Simulation summary

Compound & Symmetry & Method & Result & observed \\
\hline
Al$_2$Fe$_9$Nb & P4/mmm, #123 & DFT-r2SCAN & energy above hull 93 meV/atom; cohesive energy 4.70 eV/atom; states at Fermi level 0.40 per eV per atom; unenhanced Sommerfeld coefficient 11.3 mJ/(mol K²); density 7.27 g/cm³ & - \\
Al$_5$Fe$_2$La & Immm, #71 & DFT-r2SCAN & energy above hull 83 meV/atom; cohesive energy 4.19 eV/atom; states at Fermi level 0.42 per eV per atom; unenhanced Sommerfeld coefficient 7.92 mJ/(mol K²); density 4.55 g/cm³ & - \\
Hf$_2$MgN$_3$ & Pnma, #62 & DFT-r2SCAN & energy above hull 5 meV/atom; cohesive energy 6.57 eV/atom; states at Fermi level 0.15 per eV per atom; unenhanced Sommerfeld coefficient 2.10 mJ/(mol K²); density 10.46 g/cm³; formation energy with spin-orbit coupling -1.769 eV/atom & - \\
SrPd2In3 & C2/m & DFT-r2SCAN & energy above hull 37 meV/atom; cohesive energy 3.49 eV/atom; states at Fermi level 0.41 per eV per atom; unenhanced Sommerfeld coefficient 5.76 mJ/(mol K²); density 7.67 g/cm³ & - \\
Ga$_2$ScY & Amm2, #38 & DFT-r2SCAN & energy above hull 31 meV/atom; cohesive energy 4.16 eV/atom; states at Fermi level 0.61 per eV per atom; unenhanced Sommerfeld coefficient 5.76 mJ/(mol K²); density 5.16 g/cm³ & - \\
CaNiSn2 & P21/m & DFT-r2SCAN & energy above hull 10 meV/atom; cohesive energy 3.79 eV/atom; states at Fermi level 0.42 per eV per atom; unenhanced Sommerfeld coefficient 3.92 mJ/(mol K²); density 6.09 g/cm³; formation energy with spin-orbit coupling -0.475 eV/atom & - \\
SnBa$_2$GeTe$_5$ & Cmc2$_1$, #36 & r2SCAN+rVV10 & energy above hull 25 meV/atom; cohesive energy 3.75 eV/atom; states at Fermi level 0.18 per eV per atom; unenhanced Sommerfeld coefficient 3.78 mJ/(mol K²); density 5.71 g/cm³; formation energy with spin-orbit coupling -1.028 eV/atom & - \\
In$_2$Ru$_3$Y$_{12}$ & I4/mmm, #139 & DFT-r2SCAN & energy above hull 8 meV/atom; cohesive energy 4.68 eV/atom; states at Fermi level 0.78 per eV per atom; unenhanced Sommerfeld coefficient 31.3 mJ/(mol K²); density 5.68 g/cm³ & - \\
AlNi$_6$Zr$_2$ & P$\bar{3}$m1, #164 & DFT-r2SCAN & energy above hull 74 meV/atom; cohesive energy 5.21 eV/atom; states at Fermi level 0.50 per eV per atom; unenhanced Sommerfeld coefficient 10.53 mJ/(mol K²); density 7.79 g/cm³ & - \\
La2AgAl3 & Cm & DFT-r2SCAN & energy above hull 13 meV/atom; cohesive energy 4.06 eV/atom; states at Fermi level 0.34 per eV per atom; unenhanced Sommerfeld coefficient 4.86 mJ/(mol K²); density 5.38 g/cm³ & - \\
Ga$_8$Rh$_3$La$_3$ & C2/m, #12 & DFT-r2SCAN & energy above hull 77 meV/atom; cohesive energy 4.39 eV/atom; states at Fermi level 0.33 per eV per atom; unenhanced Sommerfeld coefficient 10.8 mJ/(mol K²); density 7.92 g/cm³ & - \\
IrPb$_2$O$_6$ & Pnnm, #58 & DFT-r2SCAN & energy above hull 31 meV/atom; cohesive energy 4.28 eV/atom; states at Fermi level 0.11 per eV per atom; unenhanced Sommerfeld coefficient 2.25 mJ/(mol K²); density 9.11 g/cm³; formation energy with spin-orbit coupling -0.913 eV/atom & - \\
V2Rh3In & P4/mmm & DFT-r2SCAN & energy above hull 38 meV/atom; cohesive energy 5.11 eV/atom; states at Fermi level 0.60 per eV per atom; unenhanced Sommerfeld coefficient 8.58 mJ/(mol K²); density 9.96 g/cm³ & - \\
Cd$_2$Cu$_9$Ca & P4/mbm, #127 & DFT-r2SCAN & energy above hull 17 meV/atom; cohesive energy 3.35 eV/atom; states at Fermi level 0.37 per eV per atom; unenhanced Sommerfeld coefficient 10.3 mJ/(mol K²); density 8.02 g/cm³ & - \\
NpB$_2$C & R$\bar{3}$m, #166 & DFT-r2SCAN & energy above hull 0.0 meV/atom; cohesive energy 6.60 eV/atom; states at Fermi level 0.33 per eV per atom; unenhanced Sommerfeld coefficient 3.08 mJ/(mol K²); density 9.88 g/cm³; formation energy with spin-orbit coupling -0.500 eV/atom & - \\
Rh2PdSn & I4/mmm & DFT-r2SCAN & energy above hull 68 meV/atom; cohesive energy 4.85 eV/atom; states at Fermi level 1.19 per eV per atom; unenhanced Sommerfeld coefficient 11.16 mJ/(mol K²); density 11.6 g/cm³; formation energy with spin-orbit coupling -0.288 eV/atom & - \\
ScZr3Zn8 & R3m & DFT-r2SCAN & energy above hull 15 meV/atom; cohesive energy 3.11 eV/atom; states at Fermi level 0.35 per eV per atom; unenhanced Sommerfeld coefficient 9.8 mJ/(mol K²); density 7.03 g/cm³ & - \\
Cr$_4$LaSe$_8$ & R$\bar{3}$m, #166 & DFT-r2SCAN & energy above hull 48 meV/atom; cohesive energy 3.99 eV/atom; states at Fermi level 0.33 per eV per atom; unenhanced Sommerfeld coefficient 10.1 mJ/(mol K²); density 5.10 g/cm³ & - \\
Ti4CuZnC2 & P-6m2 & DFT-r2SCAN & energy above hull 106 meV/atom; cohesive energy 5.46 eV/atom; states at Fermi level 0.56 per eV per atom; unenhanced Sommerfeld coefficient 10.56 mJ/(mol K²); density 5.38 g/cm³ & - \\
InRh$_2$Sc & Fm$\bar{3}$m, #225 & DFT-r2SCAN & energy above hull 0.0 meV/atom; cohesive energy 5.25 eV/atom; states at Fermi level 0.16 per eV per atom; unenhanced Sommerfeld coefficient 1.52 mJ/(mol K²); density 9.30 g/cm³ & - \\
Sn$_2$SbO$_6$ & P4$_2$/mnm, #136 & DFT-r2SCAN & energy above hull 108 meV/atom; cohesive energy 4.54 eV/atom; states at Fermi level 0.23 per eV per atom; unenhanced Sommerfeld coefficient 4.95 mJ/(mol K²); density 6.67 g/cm³; formation energy with spin-orbit coupling -1.627 eV/atom & - \\
Ce$_4$Sb$_3$ & I$\bar{4}$3d, #220 & r2SCAN+rVV10 & energy above hull 0.0 meV/atom; cohesive energy 4.90 eV/atom; states at Fermi level 0.45 per eV per atom; unenhanced Sommerfeld coefficient 7.42 mJ/(mol K²); density 7.00 g/cm³; formation energy with spin-orbit coupling -1.212 eV/atom & Sommerfeld coefficient 639.8 mJ/(mol K²) (Th3P4 type, high-temperature value, above magnetic transition, zero field) \\
IrTl$_2$KBr$_8$ & P2/m, #10 & r2SCAN+rVV10 & energy above hull 68 meV/atom; cohesive energy 2.85 eV/atom; states at Fermi level 0.51 per eV per atom; unenhanced Sommerfeld coefficient 14.4 mJ/(mol K²); density 5.67 g/cm³; formation energy with spin-orbit coupling -0.745 eV/atom & - \\
Ag2 Ce1 Cs1 F8 & #97 & DFT-r2SCAN & energy above hull 46 meV/atom; cohesive energy 4.15 eV/atom; states at Fermi level 0.75 per eV per atom; unenhanced Sommerfeld coefficient 21.2 mJ/(mol K²); density 5.08 g/cm³ & - \\
InY$_5$Te$_4$ & I4/m, #87 & r2SCAN+rVV10 & energy above hull 0.0 meV/atom; cohesive energy 4.85 eV/atom; states at Fermi level 0.37 per eV per atom; unenhanced Sommerfeld coefficient 8.6 mJ/(mol K²); density 6.07 g/cm³; formation energy with spin-orbit coupling -1.404 eV/atom & - \\
RhCuLa$_2$O$_6$ & P2$_1$/m, #11 & r2SCAN+U & energy above hull 1 meV/atom; states at Fermi level 0.19 per eV per atom; unenhanced Sommerfeld coefficient 4.5 mJ/(mol K²); density 7.24 g/cm³ & - \\
Al$_3$Rh$_2$NiZr$_3$ & P$\bar{6}$2m, #189 & DFT-r2SCAN & energy above hull 0.0 meV/atom; cohesive energy 5.66 eV/atom; states at Fermi level 0.49 per eV per atom; unenhanced Sommerfeld coefficient 10.44 mJ/(mol K²); density 6.84 g/cm³ & - \\
Rh$_7$Ga$_5$Ba$_{20}$O$_{44}$ & Pm, #6 & DFT-r2SCAN & energy above hull 0.0 meV/atom; cohesive energy 5.13 eV/atom; states at Fermi level 0.16 per eV per atom; unenhanced Sommerfeld coefficient 28.9 mJ/(mol K²); density 6.16 g/cm³ & - \\
Ti2PdZn8 & C2/m & DFT-r2SCAN & energy above hull 95 meV/atom; cohesive energy 2.50 eV/atom; states at Fermi level 0.38 per eV per atom; unenhanced Sommerfeld coefficient 9.7 mJ/(mol K²); density 7.56 g/cm³ & - \\
Cu4FeSe4 & I-42m & DFT-r2SCAN & energy above hull 12 meV/atom; cohesive energy 3.64 eV/atom; states at Fermi level 0.30 per eV per atom; unenhanced Sommerfeld coefficient 6.30 mJ/(mol K²); density 6.02 g/cm³ & - \\
Au14ZnIn & P4/mmm & DFT-r2SCAN & energy above hull 11 meV/atom; cohesive energy 3.30 eV/atom; states at Fermi level 0.30 per eV per atom; unenhanced Sommerfeld coefficient 11.5 mJ/(mol K²); density 17.39 g/cm³; formation energy with spin-orbit coupling -0.064 eV/atom & - \\
NiZr$_2$N & Cmcm, #63 & DFT-r2SCAN & energy above hull 56 meV/atom; cohesive energy 6.35 eV/atom; states at Fermi level 0.48 per eV per atom; unenhanced Sommerfeld coefficient 4.52 mJ/(mol K²); density 7.37 g/cm³ & - \\